Simulation summary

monoclinic Fe9Ir3B4 (#6) by r2SCAN → hull distance 42 meV/atom, atomisation energy per atom 5.70 eV per atom, D(E_F) 0.50 per eV per atom, bare linear specific-heat coefficient γ_b 18.7 mJ/(mol K²), density 11 g/cm3, formation energy with SOC -0.191 eV per atom
tetragonal La5SnSe4 (#87) by r2SCAN+rVV10 → hull distance 2 meV/atom, atomisation energy per atom 5.56 eV per atom, D(E_F) 0.47 per eV per atom, bare linear specific-heat coefficient γ_b 11.1 mJ/(mol K²), density 6.32 g/cm3, formation energy with SOC -2.020 eV per atom